Calculated properties

triclinic C26H24N6O8 in P-1, #2 / r²SCAN+rVV10 shifted to the HSE06 gap / refractive index at 589 nm normal to the bc plane 1.75 / refractive index for 589 nm light polarised at an angle of 23° to the b-axis 1.87 / index of refraction at 589 nm for light polarized 30° from the c-axis 2.03
trigonal V2CrRb3O8 in P-3m1, #164 / r²SCAN+U shifted to the HSE06 gap / n(E ⊥ c) at 589 nm 1.98 / index of refraction for c-polarized light (589 nm) 1.97
RbNaPaS3 in P21/m / r²SCAN+rVV10 shifted to the HSE06 gap / index of refraction at 589 nm for light polarized 23° from the c-axis 2.06 / n (λ = 589 nm, E at 26° to a) 2.28 / n (E ∥ b, λ = 589 nm) 2.36
monoclinic CeH2Cl6 in C2/c, #15 / r²SCAN+rVV10 shifted to the HSE06 gap / n (λ = 589 nm, E at 48° to a) 1.89 / n (E ∥ b, λ = 589 nm) 2.02 / index of refraction at 589 nm for light polarized 38° from the c-axis 2.05
RbCdInF6 in Imma / r²SCAN shifted to the HSE06 gap / refractive index na at 589 nm 1.43 / n (E ∥ b, λ = 589 nm) 1.42 / index of refraction for c-polarized light (589 nm) 1.43
orthorhombic ZnCs2S2 in Ibam, #72 / r²SCAN+rVV10 shifted to the HSE06 gap / refractive index na at 589 nm 2.05 / n (E ∥ b, λ = 589 nm) 2.05 / index of refraction for c-polarized light (589 nm) 2.14
orthorhombic Rb2SeS2 in Cmc21, #36 / r²SCAN+rVV10 shifted to the HSE06 gap / refractive index na at 589 nm 2.55 / n (E ∥ b, λ = 589 nm) 1.93 / index of refraction for c-polarized light (589 nm) 2.40
monoclinic La2(HPO3)3·H2O in C2/c, #15 / r²SCAN shifted to the HSE06 gap / refractive index at 589 nm normal to the ab plane 1.66 / n (E ∥ b, λ = 589 nm) 1.67 / refractive index na at 589 nm 1.68
orthorhombic Co3P6O20 in C2221, #20 / r²SCAN+U shifted to the HSE06 gap / refractive index na at 589 nm 1.85 / n (E ∥ b, λ = 589 nm) 1.55 / index of refraction for c-polarized light (589 nm) 1.26
tetragonal LaPoCl in P4/nmm, #129 / r²SCAN+rVV10 shifted to the HSE06 gap / n(E ⊥ c) at 589 nm 3.55 / index of refraction for c-polarized light (589 nm) 3.22
tetragonal HfSrK2H8 in I-4, #82 / r²SCAN shifted to the HSE06 gap / n(E ⊥ c) at 589 nm 1.87 / index of refraction for c-polarized light (589 nm) 1.88
hexagonal BaNaP in P-62m, #189 / r²SCAN+rVV10 shifted to the HSE06 gap / n(E ⊥ c) at 589 nm 3.29 / index of refraction for c-polarized light (589 nm) 3.18
hexagonal AgK4CsP2 in P63/mmc, #194 / r²SCAN+rVV10 shifted to the HSE06 gap / n(E ⊥ c) at 589 nm 2.73 / index of refraction for c-polarized light (589 nm) 3.60
monoclinic ScBiTl2S4 in P2/m, #10 / r²SCAN shifted to the HSE06 gap + spin-orbit coupling / n (E ∥ b, λ = 589 nm) 3.75 / n (λ = 589 nm, E at 50° to a) 4.10 / index of refraction at 589 nm for light polarized 33° from the c-axis 4.09
tetragonal Nd2CaS2F4 in I4/mmm, #139 / r²SCAN shifted to the HSE06 gap / n(E ⊥ c) at 589 nm 2.24 / index of refraction for c-polarized light (589 nm) 2.06
olivine-type ScLiSiO4 / r²SCAN shifted to the HSE06 gap / refractive index na at 589 nm 1.78 / n (E ∥ b, λ = 589 nm) 1.76 / index of refraction for c-polarized light (589 nm) 1.74